NaLiZn3O4 [Cm, #8], (10-1) facet / r2SCAN (remark: may be polar) / surface energy γ: 0.95 J/m2